DFT results

PBEsol predicts that the (100) surface plane of Cs4RhO4 (I4/m, no. 87) (8.6 Å film) (remark: not the ground state) has a surface energy γ of 0.33 J/m². r2SCAN+rVV10 gives the (101) surface of AgCuMgSiTe4 (I-4) a surface energy γ of 0.47 J/m². r2SCAN+rVV10 predicts that the (21-30) surface plane of antimony pentachloride (P6_3/mmc, no. 194) has a surface energy γ of 0.09 J/m². r²SCAN gives the (105) surface plane of BaSr2Ag4 (Immm, no. 71) a surface energy γ of 0.55 J/m². r²SCAN gives the (010) surface plane of Ba4Mg(CN2)4F2 (P2_1/c, no. 14) a surface energy γ of 0.67 J/m². r²SCAN predicts that the (10-13) surface of YHgIn (P63mc) has a surface energy γ of 1.10 J/m². PBEsol predicts that the (100) surface plane of ordered AlP0.4Sb0.6 (I-4m2, no. 119) (4.2 Å film) has a surface energy γ of 0.59 J/m². r2SCAN+rVV10 gives the (010) surface plane of Ag2MgTe2 (Fdd2, no. 43) a surface energy γ of 0.33 J/m². r²SCAN predicts that the (130) surface of CuNi3O6 (Cmmm) has a surface energy γ of 1.70 J/m². r²SCAN gives the (331) surface plane of Hf2IrCu (Fm-3m, no. 225) a surface energy γ of 1.87 J/m². r²SCAN gives the (120) surface plane of Ta2NbO7F (Cmmm, no. 65) (O-terminated, with TaO beneath) a surface energy γ of 0.96 J/m². r2SCAN+rVV10 predicts that the (01-18) surface plane of ordered Ga0.5Al0.5Sb (R3m, no. 160) has a surface energy γ of 0.73 J/m².